Simulation summary

Formula & Space group & Case & Functional & Remark & Result \\
\hline
orthorhombic NaScCl$_4$ & Pbcn & mobile holes (h⁺) & r²SCAN + SOC & The holes are so heavy that they may hop rather than move in bands, which the calculation assumes & S at carrier concentration 1e+18 cm⁻³ and T = 300 K 683 μV/K; S at carrier concentration 1e+19 cm⁻³ and T = 300 K 485 μV/K; S at carrier concentration 1e+20 cm⁻³ and T = 300 K 291 μV/K; S at carrier concentration 1e+21 cm⁻³ and T = 300 K 132 μV/K \\
monoclinic La$_4$Pd$_2$Ga$_5$ & P2/m & - & DFT-r2SCAN & - & bulk elastic modulus 64 GPa \\
trigonal CsSnSbF$_6$ & P3 & - & DFT-HSE06 & - & theoretical minimum direct energy gap 5.88 eV; theoretical electronic band gap E$_g$ with SOC included 5.26 eV; theoretical direct band gap with SOC 5.82 eV \\
skutterudite NiSb$_3$ & - & - & DFT-r2SCAN & - & Ni 3d orbital occupancy per atom 8.9; E$_F$-referenced center of mass of the occupied Ni 3d partial DOS -2.65 eV; Sb 5s orbital occupancy per atom 1.8; E$_F$-referenced center of mass of the occupied Sb 5s partial DOS -9.66 eV; Sb 5p orbital occupancy per atom 3.3; E$_F$-referenced center of mass of the occupied Sb 5p partial DOS -3.59 eV \\
cubic MgPdAs & F$\bar{4}$3m & - & DFT-r2SCAN & - & mean Mg Bader volume 6.0 Å^3; mean Pd Bader volume 23.5 Å^3; mean As Bader volume 25.4 Å^3 \\
orthorhombic Sc$_{13}$Hf$_3$ & Amm2 & - & DFT-r2SCAN & - & net spin magnetic moment including spin–orbit interaction 6.61 μB per formula unit \\
orthorhombic Y$_2$Pt$_{10}$In$_3$Ga & Amm2 & - & PET-OMat-S (machine-learned potential) & - & ΔH$_f$ -0.71 eV/atom \\
monoclinic AuSnSbTe$_3$ & P2$_1$/m & - & r²SCAN+rVV10 & - & mean Au Bader volume 22.0 Å^3; mean Sn Bader volume 25.6 Å^3; mean Sb Bader volume 24.7 Å^3; mean Te Bader volume 35.6 Å^3 \\
rhombohedral Na$_3$AlNb$_2$O$_6$ & R$\bar{3}$m & temperature: 300 & DFT-r2SCAN & - & c-axis phonon thermal conductivity κ$_{ph}$ at room temperature (Boltzmann transport equation, r²SCAN meta-GGA) 4.44 W/m·K \\
Li4VO4F & Cc & - & DFT-r2SCAN & - & density of states effective mass for electrons 15 m0; effective density of states in the conduction band at room temperature 1.4e+21 per cm³; energy difference between the first and second conduction bands 0.00 eV; m$_h$* 9.6 m0; m$_h$* (DOS) 9.0 m0; N$_v$ at room temperature 6.8e+20 per cm³ \\
CuAu$_3$(100)/cubic TaN(100) interface & - & - & r²SCAN+rVV10 & - & work of separation W$_{sep}$ 2.25 J m-2; shortest interatomic distance across the interface 2.40 Å; CPD 1.88 eV \\
monoclinic TiO & C2/m & at 300 K & r²SCAN+U & - & cubic anharmonic force as a percentage of the harmonic force at classical thermal displacements 14; Γ$_{4ph}$ as a percentage of Γ$_{total}$ for heat-carrying phonons 3; off-diagonal contribution to lattice thermal conductivity in percent 1 \\
cubic RuFeIrSi & F$\bar{4}$3m & (1 1 0) surface plane, 4.2 Å thick layer & r²SCAN+rVV10 & - & N(E) within ~0.2 eV of E$_F$ 0.701 states/eV per atom; spin polarization near E$_F$ 4.95 %; largest single-site spin moment (m$_{max}$) 3.398 Bohr magnetons \\
monoclinic MgIr$_3$P$_2$ & C2/m & - & DFT-r2SCAN & - & color coordinate L* 74; redness (a*) 1; b* coordinate in CIELAB colour space 2; colour coordinate C* (CIELAB) 3 \\
LiOsF6 & R-3 & - & DFT-r2SCAN & - & energy above the ground-state hull 0.0 meV/atom; cohesive energy 4.24 eV/atom; ρ 5.16 g/cm³; formation energy E$_f$ calculated with spin–orbit coupling (SOC) -2.369 eV/atom \\
ZnAl2O4 spinel & Fd-3m & +4.5% shear strain between [001] and [110] & DFT-HSE06 & - & theoretical bandgap energy 5.73 eV \\